formula	symmetry	theory	cell volume (Z = 4) [Å³]
Sn2C	P3m1	MACE-MPA-0 (machine-learned potential)	252.2